| formula | space group | theory | result | experiment |
|---|---|---|---|---|
| cubic Zn₄SeS₃ | P4̄3m, No. 215 | r²SCAN | volumetric mass density 4.46 g/cm^3; energy relative to competing phases 8 meV atom⁻¹; atomisation energy per atom 3.10 eV per atom | - |
| rhombohedral SbAs | R3m, No. 160 | r2SCAN+rVV10 | volumetric mass density 6.31 g/cm^3; energy relative to competing phases -11 meV atom⁻¹; atomisation energy per atom 2.94 eV per atom; N(EF) 0.09 per eV per atom | SbAs (hexagonal, R-3m): density 6 g/cm³ (298 K) |
| ZrS2 | P63mc | GGA-PBE | volumetric mass density 3.19 g/cm^3; energy relative to competing phases -51 meV atom⁻¹; atomisation energy per atom 5.67 eV per atom | ZrS2 (P-3m1): cohesive energy 5.98 eV per atom (heats of formation); ZrS2 (hexagonal, P-3m1): density 3.87 g/cm³ |
| Mn2CoAs2 | Ibam | r²SCAN | volumetric mass density 6.55 g/cm^3; energy relative to competing phases 44 meV atom⁻¹; atomisation energy per atom 3.72 eV per atom; N(EF) 0.31 per eV per atom | - |
| V2IrB2 | P4/mbm | GGA-PBEsol | volumetric mass density 10.38 g/cm^3; N(EF) 0.97 per eV per atom | - |
| rhombohedral TcTiPb₂O₆ | R3̄, No. 148 | r²SCAN | volumetric mass density 8.78 g/cm^3; energy relative to competing phases 11 meV atom⁻¹; atomisation energy per atom 5.37 eV per atom | - |
| Y2Os3B5 | C2 | GGA-PBE | volumetric mass density 9.66 g/cm^3; energy relative to competing phases 29 meV atom⁻¹; atomisation energy per atom 6.98 eV per atom; N(EF) 0.33 per eV per atom | - |
| hexagonal PdNiP | P6̄2m, No. 189 | r²SCAN | volumetric mass density 8.70 g/cm^3; energy relative to competing phases 47 meV atom⁻¹; atomisation energy per atom 4.51 eV per atom; N(EF) 0.62 per eV per atom | - |